First-principles data

Q: What does TM give for rhombohedral ordered In₀.₅Al₀.₅P₀.₇₅As₀.₂₅ in R3m?
A: The cell volume V (hexagonal axes, 24 atoms) is 558.6 Å³.

Task: estimate the HSE06 hybrid DFT result for 2H-GaP.
Answer: cell volume V 81.68 Å³ and number of formula units Z 2

Q: What does r²SCAN, at 300 K with vibrations give for B4C in Cm?
A: The unit cell volume (30 atoms) is 219.3 Å³.

Q: What does HSE06+D3 give for triclinic As₂S₃ in P1̄?
A: The conventional cell volume (Z = 4) is 514.5 Å³.

Q: What does DFT (PBE) give for TiMo in R-3m?
A: The unit cell volume (hexagonal axes, Z = 3) is 97.85 Å³.

Q: What does DFT (PBE) give for rhombohedral Al₃GePd₃Pt in R3?
A: The cell volume V (hexagonal axes, 24 atoms) is 361.1 Å³.

Task: estimate the DFT (PBEsol) result for α-B₂Mo.
Answer: unit cell volume (3 atoms) 25.86 Å³

Task: estimate the DFT (PBEsol) result for tetragonal InNaTe₂ in I4/mcm.
Answer: cell volume (16 atoms) 481.2 Å³ and volume per atom 30.08 Å³

Task: estimate the MACE-MPA-0 (machine-learned potential) result for GaBiSe2 in C2/c.
Answer: cell volume (Z = 4) 421.3 Å³

Task: estimate the HSE06+D3 result for pyrochlore Bi2Sn2O7 in Fd-3m.
Answer: unit cell volume (88 atoms) 1166 Å³

Q: What does PET-OMat-S (machine-learned potential) give for Nb2Si2CGe3 in Amm2?
A: The unit cell volume (16 atoms) is 303.8 Å³ and the volume per atom is 18.99 Å³.

Q: What does GFN1-xTB (tight binding) give for β-Ga₂O₃?
A: The unit-cell volume is 223.7 Å³ and the number of atoms in the cell is 20.

Q: What does PET-OMAD-S (machine-learned potential) give for cubic ordered Hf₀.₅Ti₀.₅ in Pm3̄m?
A: The cell volume V is 37.79 Å³, the number of atoms in the cell is 2 and the volume per atom is 18.89 Å³.

Q: What does Stillinger-Weber (force field) give for tetragonal Hg₅S₄Se in I4̄m2?
A: The unit cell volume is 513.9 Å³ and the number of formula units Z is 2.

Task: estimate the r2SCAN meta-GGA result for orthorhombic Cd₄SSeTe₂ in Cmmm.
Answer: cell volume 401.6 Å³ and number of formula units Z 2

Q: What does DFT (PBEsol) give for TiTaB2 in R-3m?
A: The unit cell volume (hexagonal axes, 12 atoms) is 138.9 Å³ and the volume per atom is 11.58 Å³.

Task: estimate the RPBE result for tetragonal BKLi₂N₂ in I4/mmm.
Answer: unit-cell volume (Z = 2) 151.5 Å³

Task: estimate the r2SCAN meta-GGA result for cubic Ba₂O₆SrW in Fm3̄m.
Answer: volume of the conventional unit cell (Z = 4) 638.5 Å³

Task: estimate the AM05 result for cubic LaAlO3 in Pm-3m.
Answer: unit cell volume (Z = 1) 53.72 Å³

Task: estimate the DFT (PBEsol) result for orthorhombic ordered GaP₀.₅As₀.₅ in Pmn2₁.
Answer: unit cell volume 170.5 Å³, number of atoms in the cell 8 and volume per atom 21.31 Å³

Q: What does CHGNet 0.3.0 (machine-learned potential) give for stannite-type Cu₂GeS₄Zn?
A: The cell volume is 304.8 Å³, the number of formula units Z is 2 and the volume per atom is 19.05 Å³.

Task: estimate the r2SCAN meta-GGA result for CaYAgAl in F-43m.
Answer: unit cell volume (16 atoms) 392.6 Å³ and volume per atom 24.54 Å³

Task: estimate the r2SCAN meta-GGA result for tetragonal FeH₂Zr₂ in I4/mmm.
Answer: unit cell volume 122.7 Å³, number of atoms in the cell 10 and volume per atom 12.27 Å³

Task: estimate the SevenNet-0+D3(BJ) (machine-learned potential) result for monoclinic Ba₂Bi₂O₅ in P2₁/c.
Answer: volume of the conventional unit cell (18 atoms) 338.1 Å³ and volume per atom 18.78 Å³

Q: What does r2SCAN meta-GGA give for tetragonal SeTeZn₂ in I4̄2d?
A: The cell volume is 408.3 Å³, the number of formula units Z is 4 and the volume per atom is 25.52 Å³.

Q: What does DFT (PBEsol) give for tetragonal Li₂O₄PbZn in I4̄2m?
A: The conventional cell volume is 195.6 Å³ and the number of formula units Z is 2.

Q: What does r2SCAN meta-GGA give for tetragonal Cs₂F₅Ni in P4/mmm?
A: The unit-cell volume is 166.7 Å³ and the number of atoms in the cell is 8.

Task: estimate the TM result for ScSH in P-6m2.
Answer: unit cell volume (Z = 1) 37.03 Å³ and volume per atom 12.34 Å³

Task: estimate the HSE06 hybrid DFT result for cubic AlCo₇ in Fm3̄m.
Answer: unit-cell volume (Z = 4) 372.8 Å³

Task: estimate the PET-OMat-S (machine-learned potential) result for InAlSe3 in P63/mmc.
Answer: unit cell volume (Z = 2) 250.1 Å³ and volume per atom 25.01 Å³

Q: What does DFT-LDA give for beta-SeSn in Cmcm?
A: The cell volume (Z = 4) is 201.0 Å³ and the volume per atom is 25.13 Å³.

Q: What does MACE-MPA-0+D3(BJ) (machine-learned potential) give for tetragonal Ba₂O₅Sc₂ in P4/mmm?
A: The volume of the unit cell (Z = 1) is 143.1 Å³ and the volume per atom is 15.90 Å³.